When hexagonal Mo5 P6 (P-6m2) is calculated with r2SCAN, the elongation of the equilibrium shape is 1, the flatness of the equilibrium shape is 1.35, the share of the equilibrium shape on its main form of face is 37 %, the mean surface energy of the equilibrium shape is 1.95 J/m², the formation energy of a 5 nm particle is -0.419 eV per atom and the sphericity of the equilibrium shape is 0.91.

When Hf2ZrGe3Sb2Te (P4/nmm) is calculated with r2SCAN+rVV10, the elongation of the equilibrium shape is 1, the flatness of the equilibrium shape is 5.11, the share of the equilibrium shape on its main form of face is 72 %, the mean surface energy of the equilibrium shape is 0.58 J/m², the formation energy of a 5 nm particle is -0.528 eV per atom and the sphericity of the equilibrium shape is 0.61.